DFT-r2SCAN gives LuPdSn (F-43m) a cell volume V (12 atoms) of 276.8 Å³ and a volume per atom of 23.07 Å³.